InGa3BP5 [R3m, #160] (-0.75% biaxial strain parallel to (11-20)) was studied in hybrid DFT (HSE06), where its strain normal to the (11-20) plane equals 0.435 %.